Calculated properties

Crystal  Symmetry  Case  Functional  Zero-phonon line energy E_ZPL for capture of an electron by the defect with charge +4 [eV]  Franck–Condon shift for electron capture at charge +4 [eV]  Luminescence peak if a centre of charge +4 captures an electron radiatively [eV]  Full width at half maximum of the emission band at 300 K for electron capture at charge +4 [eV]
tungsten dioxydichloride  Pmc2_1, #26  W self-interstitial  r²SCAN+rVV10 with HSE06 band edges  1.80  0.01  1.79  0.05